First-principles data

1. PtPd5 in Pmmm: PBE conventional cell volume 91.93 Å³, number of atoms in the cell 6
2. TiCu2 in P6/mmm: PET-OMAD-S (machine-learned potential) conventional cell volume (Z = 1) 38.17 Å³
3. Nb2V9SiB6 in P4/mcc: r2SCAN conventional cell volume (Z = 4) 789.8 Å³
4. gamma''-FeN: PET-MAD-S 1.6 (machine-learned potential) conventional cell volume (Z = 4) 73.52 Å³, volume per atom 9.190 Å³